Simulation summary

crystal  symmetry  functional  result
LiAu$_{2}$(01$\bar{1}$5)  #166  r2SCAN+rVV10  workfunction 4.13 eV
Rh$_{6}$SnSb  #225  r2SCAN meta-GGA  bare plasma frequency ω$_{pl}$ 3.84 eV; root mean square (RMS) electron velocity on the Fermi surface 3.22 ×10⁵ m/s; λ × ρ$_{0}$ 12.2 ×10⁻¹⁶ Ω m²
LiAgMn$_{2}$Cl$_{6}$  #146  r2SCAN+U  hole effective mass in the ab plane 6.0 m_e; effective hole mass along the crystallographic c axis 8.6 m_e
C6H4Cl2MnN2  P21/c  r2SCAN+rVV10  effective hole mass parallel to a 5.2 m_e